{"formula": "Zr2Ti3NbN6", "sg": "P3m1", "case": "Bi substituting for Zr (site 1 of 2), 1 in 8", "xc": "r2SCAN-L", "remark": "doubtful: it includes the strain energy of another functional's geometry", "substitution energy E_sub [eV]": 7.5}
{"formula": "IrSn2 on a Ge(110) substrate", "xc": "DFT (r2SCAN)", "energy per unit interface area [J/m^2]": 0.82}
{"formula": "ordered HfVSi0.5Ge0.5", "sg": "I4mm, No. 107", "xc": "PET-OMat-S (machine-learned potential)", "average volume per atom [Å³/atom]": 16}
{"formula": "Au8 Y1 Zn4", "sg": "I4/mmm, No. 139", "xc": "DFT (r2SCAN)", "C_abs/V of a small sphere in water (400–700 nm) [μm²/μm³]": 23, "C_abs/V of a small sphere in water (700–1350 nm) [μm²/μm³]": 2.6}